DFT results

Q: What does HSE06 give for NaGeO₆I (space group P312, trigonal)?
A: The cell volume is 113.2 Å³, the number of atoms in the cell is 9 and the volume per atom is 12.58 Å³.

Q: What does r2SCAN give for Th₂O₃Br₂ (space group R3̄m, rhombohedral)?
A: The cell volume V (hexagonal axes, 21 atoms) is 438.5 Å³.

Q: What does PET-OMat-S (machine-learned potential) give for CoInSi (cobalt indium silicide) (space group P2₁/m, monoclinic)?
A: The unit cell volume (Z = 2) is 94.71 Å³ and the volume per atom is 15.78 Å³.

Task: estimate the PBEsol result for Ba₂CoWO₆ (barium cobalt tungsten oxide) (space group Fm3̄m, cubic).
Answer: cell volume V (Z = 4) 521.5 Å³

Task: estimate the PBE result for delta3-MoN.
Answer: unit cell volume 162.3 Å³, number of atoms in the cell 16 and volume per atom 10.14 Å³

Task: estimate the PBEsol result for Mg₂Cd₃Se₃Te₂ (space group R3m, rhombohedral).
Answer: unit cell volume (hexagonal axes) 895.3 Å³ and number of formula units Z 3

Q: What does r2SCAN give for ScIr2C2 (space group P-3m1)?
A: The unit cell volume (Z = 1) is 60.55 Å³.

Task: estimate the r2SCAN result for the Dy-Cu-Sn compound Dy₃Cu₄Sn₄ (space group Immm, orthorhombic).
Answer: volume of the unit cell (22 atoms) 448.8 Å³

Q: What does PET-OMat-S (machine-learned potential) give for Au₄C₃ (gold carbide) (space group R3̄m, rhombohedral) (remark: doubtful: it relaxed to a cell whose proportions differ from the given one's by over 8%)?
A: The conventional cell volume (hexagonal axes, 21 atoms) is 326.8 Å³.

Q: What does r2SCAN give for the Sr-Mg-Zn compound SrMgZn (space group P4/nmm, tetragonal)?
A: The conventional cell volume (6 atoms) is 168.4 Å³.

Q: What does PBEsol give for La3Cu (space group P4/mmm)?
A: The volume of the unit cell (Z = 1) is 112.8 Å³.

Q: What does r2SCAN give for CaTeF6 (space group C2/m)?
A: The cell volume (16 atoms) is 304.0 Å³.